First-principles data

Meep, on r²SCAN+rVV10 with the gap of HSE06 gives Li2B2S5 in Cmcm, No. 63 a wire grid's extinction ratio at 193 nm of 16.9 dB and a wire grid's transmittance at 193 nm of 41 %.